{"formula": "CsInBr4", "sg": "Cmc21", "xc": "r2SCAN+rVV10", "total magnetic moment per atom [μ_B/atom]": 0.00}